First-principles data

V3CP [Cmcm] | r2SCAN | mean force-constant self-term for V 214 N/m | mean force-constant self-term for C 277 N/m | mean force-constant self-term for P 237 N/m
Fe$_{3}$V$_{2}$W(PO$_{4}$)$_{6}$ [R3] | HSE06 | calculated energy band gap 1.6 eV
AcHg$_{2}$F$_{8}$ [I422] | r2SCAN | calculated band gap with SOC 0.00 eV
Sr$_{2}$Te$_{3}$O$_{8}$ [C2/c] | r2SCAN (remark: without LO-TO splitting) | ω$_{max}$(Γ) 780 1/cm
HfMoSn$_{2}$S$_{8}$ [C2/m] | r2SCAN-L (remark: doubtful: it includes the strain energy of another functional's geometry) | formation energy per atom -0.8 eV/atom
Na$_{3}$Tl$_{3}$VI$_{8}$ [R$\bar{3}$m] | r2SCAN+U+rVV10 | magnitude of m$_{s}$(V) with SOC 2.73 μ_B
Se$_{2}$O$_{2}$F$_{2}$ [C2] | r2SCAN+rVV10 shifted to the HSE06 gap | refractive index n$_{b}$ at 589 nm 2.03 | refractive index at 589 nm for light polarized along c 2.14 | RI (589 nm, ⊥ bc plane) 3.04
Ba2Sr2AsSe2I [P2/m] | rev-vdW-DF2 | v$_{t}$ (polycrystal) 2.157 km/s | elastic-constant Debye temperature T$_{D}$ 214.8 K
orthorhombic CaSnO$_{3}$(010) with a tetragonal AgGaS$_{2}$(101) overlayer | r2SCAN+rVV10 with HSE06 band edges | valence band offset E$_{v}$(film) − E$_{v}$(substrate) 2.12 eV | conduction band offset E$_{c}$(film) − E$_{c}$(substrate) 0.18 eV
PbSnTe2 [R3m] | HSE06 + SOC | S (undoped, 900 K) -51 μV/K
double perovskite Ba$_{2}$ErRuO$_{6}$ | r2SCAN | Curie–Weiss temperature excluding 4f moments -274 K
SrCu3Si2 [C2/m] | r2SCAN | hyperbolic bandwidth 0.00 eV | avg. Im ε$_{inter}$ for λ from 800 to 2500 nm 27